Computed values

monoclinic InAsTe3 (space group P2_1/m, no. 11); optB86b-vdW; magnetic moment: 0.00 μB/atom
zinc-blende InP (space group F-43m); r²SCAN+rVV10; bulk modulus: 71 GPa [lab value: bulk modulus 71 GPa (cubic)]
PbFe3O(PO4)3 (space group P21/m); r²SCAN+U; other spins edge below the valence band top: 0.11 eV; other spins edge above the conduction band bottom: 0.63 eV
monoclinic AgCuFeF6 (space group C2/c, no. 15); r²SCAN+U; energy above hull: 40 meV/atom; density: 4.59 g/cm³
tetragonal In3AlAs2Sb2 (space group P-4m2, no. 115), [100] axis strained uniaxially by +3.6%; DFT-PBEsol; volume: 29.9 Å³/atom
hexagonal barium aluminum borate difluoride(10-10) slab (space group P-62c, no. 190), top layer half a plane of Ba, then O; DFT (r2SCAN); filled surface states above valence top: 1.08 eV; tensile surface stress averaged over directions: 0.1 N/m
SnCu (space group Cmcm); DFT (r2SCAN); density of states within about 0.2 eV of the Fermi level: 0.316 states/eV per atom; mean Fermi velocity: 11.65 10⁵ m/s; Drude plasma energy (mean over directions): 8.414 eV; resistivity times mean free path, ρλ (mean over directions): 8.944 10⁻¹⁶ Ω m²
monoclinic NaGaWO5 (space group C2/c, no. 15); DFT (r2SCAN); field gradient Vzz (Na): 1.17 ×10²¹ V/m²; field gradient's asymmetry (Na): 0.14; quadrupole coupling size (Na): 2.94 MHz; highest NQR line (Na): 1.48 MHz; field gradient Vzz (Ga): -1.98 ×10²¹ V/m²; field gradient's asymmetry (Ga): 0.85